{"compound": "La5Y3O12", "space_group": "I2_12_12_1", "method": "r²SCAN", "formation energy [eV/atom]": -3.73}
{"compound": "LuV31C31H", "space_group": "C2/m", "method": "r²SCAN", "formation energy [eV/atom]": -0.53}
{"compound": "Ti6IrPt", "space_group": "Pm-3", "method": "rSCAN", "remark": "doubtful: it includes the strain energy of another functional's geometry", "formation energy [eV/atom]": -0.66}
{"compound": "Ta2NbHfN4", "space_group": "Pmm2", "method": "r2SCAN+SOC", "formation energy [eV/atom]": -1.35}
{"compound": "La5Co5Ga", "space_group": "Cmcm", "method": "r²SCAN", "formation energy [eV/atom]": -0.10}
{"compound": "BaSrPd2Ga2", "space_group": "P-3m1", "method": "r²SCAN", "formation energy [eV/atom]": -0.66}
{"compound": "Cs2SrMgBi2", "space_group": "P-4m2", "method": "r²SCAN", "formation energy [eV/atom]": -0.75}
{"compound": "CaAgSeBr", "space_group": "R-3m", "method": "rVV10", "formation energy [eV/atom]": -1.39}
{"compound": "ZrTi5C6", "space_group": "C2/m", "method": "r²SCAN", "formation energy [eV/atom]": -0.94}
{"compound": "RbCaF3", "space_group": "Pm-3m", "method": "optB86b-vdW", "formation energy [eV/atom]": -3.62}
{"compound": "orthorhombic GeS2", "measured": "GeS2 (phase not stated): formation enthalpy -125.4 kJ/mol (298 K)", "method": "r2SCANh", "formation energy [eV/atom]": -0.41}
{"compound": "C24H10F24N10Rh2", "space_group": "P-1", "method": "rVV10", "formation energy [eV/atom]": -0.75}